AgPd3Se6 (P21/m); DFT-r2SCAN; average net Bader charge per Ag atom 0.38 e; average net Bader charge per Pd atom 0.25 e; average net Bader charge per Se atom -0.19 e
barium molybdenum fluoride BaMoF₆ (R3̄, No. 148), shear strain of +1.12% between the [112̄0] and [0001] directions; DFT-HSE06; largest local spin magnetic moment μ_spin 1.730 μB
rubidium copper cobalt fluoride Rb₃Cu₂CoF₉ (Cm, No. 8); r2SCAN+U; DOS effective mass md* of the conduction band 4.1 m_e; effective DOS Nc (T = 300 K) 2e+20 cm^-3; CB1–CB2 separation within the CBM spin channel 0.48 eV; spin splitting between the conduction band edges 2.66 eV; effective hole mass 3.2 m_e; density of states effective mass of holes 2.9 m_e
beta-tin tetraborate, Sb substitutional on Sn; r2SCAN with HSE06 band edges (remark: further charges may be stable); zero-phonon line energy E_ZPL for capture of a hole by the defect with charge 0 3.24 eV; Franck-Condon shift dFC for capture of a hole by a center of charge 0 1.13 eV; avg. phonon energy (h⁺ capture at q = 0) 81 meV; lower bound on the Huang–Rhys factor S for hole capture in charge state 0 13.8; classical energy barrier for hole capture by multiphonon emission at charge 0 0.99 eV; peak photon energy emitted if hole capture by the 0 charge state is radiative 2.12 eV
Ce-Rh-Ga compound CeRhGa₃ (Cmcm, No. 63); DFT-r2SCAN; atomic volume 19.0 Å^3/atom
LiLa₂CuO₂Te₂ (P4̄m2, No. 115); DFT-r2SCAN; heat of formation -2.30 eV/atom
La3P2Te (P-3m1); r2SCAN+rVV10; theoretical bandgap 0.00 eV
Au-Zn-Al compound Au₂ZnAl₆ (Immm, No. 71); DFT-r2SCAN; plasma frequency 6.26 eV; vF,rms 10.3 ×10⁵ m/s; resistivity–mean free path product (ρλ) 14.1 ×10⁻¹⁶ Ω m²; lowest free-carrier plasma energy 5.72 eV; ωp,max 6.61 eV; product of bulk resistivity and mean free path (ρ0λ) along the optimal axis 12.8 ×10⁻¹⁶ Ω m²
Sr7W4O19 (C2/m); DFT-HSE06; heat of formation -2.73 eV/atom
Y₂CN₂O₂ (P6₃/mmc, No. 194); HSE06+BSE; ground-state direct-exciton binding energy 0.728 eV; 589 nm refractive index with excitonic contributions included 2.051
lithium niobium selenide Li₃NbSe₄ (Pmn2₁, No. 31); r2SCAN+rVV10; E_above_hull 59 meV/atom; cohesive energy per atom 3.94 eV/atom; density 3.60 g/cm^3
C9H18N2O4 (P21); r2SCAN+rVV10; theoretical bandgap 5.01 eV
vanadium palladium nitride V₃PdN (Cmcm, No. 63); DFT-r2SCAN; average volume of vanadium atoms by Bader partitioning 10.4 Å³; average volume of palladium atoms by Bader partitioning 19.6 Å³; average volume of nitrogen atoms by Bader partitioning 9.6 Å³
thallium indium fluoride TlInF₂ (P4mm, No. 99); r2SCAN+rVV10; average net Bader charge per Tl atom 0.66 e; average net Bader charge per In atom 0.95 e; average net Bader charge per F atom -0.81 e
InₓGa₁₋ₓN (x = 0.0625)/AlₓGa₁₋ₓN (x = 0.75) heterojunction on GaN(0001); HSE06 + SOC (remark: this method failed a lab check: barrier for holes); valence band step from Al₀.₇₅Ga₀.₂₅N to In₀.₀₆₂₅Ga₀.₉₃₇₅N 0.504 eV
HgCl₂·H₂O (Cmc2₁, No. 36); r2SCAN+rVV10; E_above_hull 80 meV/atom; cohesive energy per atom 2.69 eV/atom; density 4.48 g/cm^3; formation energy with SOC -0.871 eV/atom